Computed values

When BaCoAs2 [Fmm2] is calculated with DFT-r2SCAN, the total magnetic moment is 0.00 μB per formula unit.
We ran DFT-r2SCAN on tetragonal CoIr2P3Rh3 [#129] and found that its total magnetic moment is 0.00 μB per formula unit.